Simulation summary

LiNbRu2 (space group Fm-3m, cubic), (111) facet
functional: DFT-r2SCAN
surface energy: 2.22 J/m²

Fe3Pt4 (space group R3), (01-12) surface
functional: DFT-r2SCAN
surface energy: 1.93 J/m²

indium(III) phosphide (InP) (space group P4_2/mnm, tetragonal), (100) facet, slab thickness = 10.8 Å
functional: DFT-PBEsol
surface energy: 0.45 J/m²
experiment: InP (F-43m): surface energy = 0.86 J/m² (single crystal, (110) face, indentation bend fracture)

Ca3Pd4Sn2 (space group C2/m, monoclinic), (010) facet, slab thickness = 9.0 Å
functional: r2SCAN+SOC
remark: doubtful: it includes the strain energy of another functional's geometry
surface energy: 1.05 J/m²

Cs6ZnTl6Ge6 (space group R-3m, rhombohedral), (01-18) facet
functional: DFT-r2SCAN
surface energy: 0.16 J/m²

HgInAsSe (space group R3m, rhombohedral), (01-18) facet
functional: DFT-r2SCAN
surface energy: 0.40 J/m²

NaLiTe (space group Pnma, orthorhombic), (001) facet
functional: r2SCAN+rVV10
surface energy: 0.47 J/m²

Ta4NiP (space group P4/mcc, tetragonal), (001) facet, terminated by half a plane of NiP over 4 Ta
functional: DFT-r2SCAN
surface energy: 2.66 J/m²

Na3GeTe3 (space group P21/c), (100) surface, ending in Na over Te
functional: r2SCAN+rVV10
surface energy: 0.31 J/m²

Pb4S2SeTe (space group C2/m), (100) surface, 7.0 Å film
functional: DFT-PBEsol
surface energy: 0.63 J/m²

Ag5MgBeAl5Te12 (space group C2, monoclinic), (20-1) facet
functional: DFT-r2SCAN
surface energy: 0.33 J/m²

Li2SrGeS4 (space group I-42m, tetragonal), (100) facet, terminated by 2 S over Li2SrGe
functional: DFT-r2SCAN
surface energy: 0.50 J/m²

PdPtGe (space group I-4m2, tetragonal), (100) facet, slab thickness = 9.9 Å
functional: DFT-PBEsol
surface energy: 1.42 J/m²

luzonite-type Ga0.75Al0.25As, (310) facet
functional: DFT-r2SCAN
remark: perhaps lowered by a distortion
surface energy: 0.98 J/m²

FeIr2B (space group P6_3/mmc, hexagonal), (20-23) facet
functional: DFT-r2SCAN
surface energy: 2.31 J/m²

YNiGe3 (space group Cmmm, orthorhombic), (131) facet, terminated by NiGe3 over 2 Y
functional: DFT-r2SCAN
surface energy: 1.07 J/m²

NdRe2 (space group P63/mmc), (10-11) surface, ending in half a plane of Re over NdRe
functional: DFT-r2SCAN
surface energy: 1.92 J/m²

MgGe2O5 (space group C2/c, monoclinic), (100) facet, terminated by O over O and MgGe2O
functional: DFT-r2SCAN
surface energy: 0.64 J/m²

Zr6ON5 (space group C2/m), (131) surface
functional: DFT-r2SCAN
surface energy: 1.51 J/m²

SrAu2ZnSn (space group I-4m2, tetragonal), (100) facet, slab thickness = 6.6 Å
functional: HISS
remark: doubtful: it includes the strain energy of another functional's geometry
surface energy: 0.82 J/m²

Ni2Zr3Ge4 (space group C2/m, monoclinic), (010) facet, slab thickness = 4.0 Å
functional: DFT-HSE06
remark: doubtful: it includes the strain energy of another functional's geometry
surface energy: 1.52 J/m²

Zr4AlGe (space group I422, tetragonal), (001) facet
functional: DFT-r2SCAN
surface energy: 1.95 J/m²

TiSnO4 (space group Cmmm, orthorhombic), (010) facet
functional: r2SCAN+rVV10
surface energy: 1.25 J/m²

LuNiAl2 (space group Cmcm, orthorhombic), (001) facet, slab thickness = 16.9 Å
functional: MACE-MPA-0 (machine-learned potential)
surface energy: 1.69 J/m²

Mg3Sc4Al (space group P4/mmm, tetragonal), (110) facet, slab thickness = 7.4 Å
functional: vdW-DF2
remark: doubtful: it includes the strain energy of another functional's geometry
surface energy: 1.01 J/m²

Sr2LaTa3O11 (space group Immm, orthorhombic), (001) facet, terminated by Sr over 2 O
functional: DFT-r2SCAN
surface energy: 0.58 J/m²

Ni4Pt (space group I4/m, tetragonal), (101) facet
functional: DFT-r2SCAN
surface energy: 2.30 J/m²

ordered PtHg0.25Zn0.75 (space group Pmmm, orthorhombic), (011) facet
functional: DFT-r2SCAN
surface energy: 1.25 J/m²

C49 titanium disilicide, (111) facet
functional: DFT-r2SCAN
surface energy: 1.68 J/m²

CrVAsO6 (space group P4_2nm, tetragonal), (100) facet, terminated by 3 O over CrVAs
functional: r2SCAN+U
surface energy: 1.20 J/m²

Zr2PtNi2 (space group P4/mbm, tetragonal), (100) facet, slab thickness = 10.3 Å
functional: DFT-PBEsol
surface energy: 2.29 J/m²

TmS2 (space group P4/nmm), (110) surface
functional: r2SCAN+rVV10
surface energy: 0.75 J/m²